DFT results

Calculations on Pd₈Al₂Bi (Cm) with r²SCAN yield a magnitude of the Bi quadrupole coupling constant of 79.8 MHz and a highest ν_NQR(Bi) of 12.6 MHz. With PBEsol + SOC, we obtain for YHf2N3 (P-3m1) a relative increase in electrical resistivity with temperature at 300 K of 0.44 % per K, an electrical resistivity at 77 K of 1.3 μΩ cm, a lowest 8 nm nanowire resistivity among the three axes at 300 K of 25 μΩ cm, a current-weighted carrier mean free path ℓ (300 K) of 8.2 nm, a Drude relaxation time at 300 K of 8.1 fs and a κel at 300 K from the Wiedemann–Franz relation of 57 W/(m K).